Calculated properties

compound  symmetry  functional  Drude plasma energy ħΩ_p [eV]  root-mean-square Fermi velocity [×10⁵ m/s]  product of electrical resistivity ρ and carrier mean free path λ [×10⁻¹⁶ Ω m²]  ħω_p,min [eV]  maximum Drude plasma frequency [eV]  electrical resistivity times electron mean free path (ρ·λ) for transport along the best axis [×10⁻¹⁶ Ω m²]
SnIrS3  P21/m  r²SCAN+rVV10  1.56  2.52  54.4  1.19  1.93  36.0
Ba8RhIn2  C2/m  r2SCAN meta-GGA  1.37  2.04  60.0  0.99  1.62  44.9
Y2NiAl8  P4/mmm  r2SCAN meta-GGA  4.82  7.65  17.1  3.05  5.50  13.6
CaLa2Ir9  R-3m  r2SCAN meta-GGA  3.16  3.14  16.4  2.96  3.25  15.6
Y4InGaO  Cmcm  r2SCAN meta-GGA  1.35  3.27  94.8  1.18  1.61  69.2
SrCu6Sn2  P4/mmm  r2SCAN meta-GGA  5.29  7.93  14.5  4.89  5.48  13.3
La2MnAuC  P4/mmm  r2SCAN meta-GGA  2.96  3.40  21.4  2.57  3.14  19.7
SrPtIn  P-62m  r2SCAN meta-GGA  3.63  4.99  21.0  3.43  4.00  17.4